Computed values

At the r²SCAN+rVV10 level, TcRb2OCl5 (space group I4mm) shows a conduction-band effective mass of 4.90 m_0. At the r2SCAN meta-GGA level, EuYB2O6 (space group R-3) shows a conduction-band effective mass of 17.00 m_0. At the r²SCAN+rVV10 level, Sn3In2F8 (space group C2/c) shows a conduction-band effective mass of 0.81 m_0. According to r2SCAN meta-GGA, NaAsO3NH3 (space group P6_3) has a conduction-band effective mass of 0.50 m_0. At the DFT-LDA level, PbBaSO6 (space group P312) shows a conduction-band effective mass of 0.46 m_0. According to r²SCAN+rVV10, PbTe (space group Cm) has a conduction-band effective mass of 0.29 m_0. Experimentally, PbTe (Fm-3m) has an electron mass of 0.22 m_e (300 K). At the r²SCAN+U level, VNiRbO4 (space group R-3) shows a conduction-band effective mass of 6.10 m_0. According to DFT (PBEsol), ordered MgSnP1.5As0.5 (space group C2) has a conduction-band effective mass of 0.11 m_0.